Calculated properties

hybrid DFT (HSE06) predicts that Cd2PI (I-42d) has a computed smallest direct band-gap energy E$_g$,dir of 2.02 eV. DFT (r2SCAN) predicts that Ta$_2$Ni$_2$H$_3$ (Cm, #8) has a highest Γ-point phonon frequency without LO–TO splitting of 1633 1/cm, a min. optical phonon freq. of 90 1/cm and a frequency of H vibrating in phase with its periodic images of 1312 1/cm. When CsCl (Pm-3m) is measured, the shear modulus is 10.1 GPa (298 K, Hill average of single-crystal elastic constants, ultrasonic). When CsCl (cubic, Pm-3m) is measured, the Young's modulus is 25 GPa (polycrystal, 293 K). DFT (PBEsol) gives rock-salt CsCl (Fm-3m) a Hill shear modulus of 6.78 GPa, a Hill-averaged Young's modulus of 17.67 GPa, a single-crystal elastic constant C11 of 34.85 GPa, a single-crystal elastic constant C12 of 5.12 GPa, a single-crystal elastic constant C44 of 3.75 GPa and a frequency of the highest optical mode at Γ in the computed cell of 109.0 1/cm. r2SCAN+rVV10, for one domain at 0 K gives KAsP2S6 (P21) a magnitude of the longitudinal piezoelectric coefficient d$_{33}$ along c of 0.0 pC/N. optB88-vdW gives TiAgAl2 (P3m1) a near-Fermi-level density of states (DOS, window half-width ≈ 0.2 eV) of 0.948 states/eV per atom and a mean magnitude of the group velocity on the Fermi surface of 2.313 10⁵ m/s. r2SCAN+rVV10 predicts that MnRuP (P4/nmm) has a density ρ of 7.19 g/cm^3, an energy relative to competing phases of 97 meV atom⁻¹, a crystal binding energy relative to isolated atoms of 5.14 eV atom⁻¹ and a Fermi-level density of states of 0.43 per eV per atom. PET-OMat-S (machine-learned potential) predicts that Cu$_2$AgSn (Fm$\bar{3}$m, #225) has a lowest zone-center optical phonon frequency (negative if imaginary) of 112.0 1/cm. DFT (r2SCAN) gives PbSnS$_2$ (Pmc2$_1$, #26) a V/N of 26.1 Å³/atom.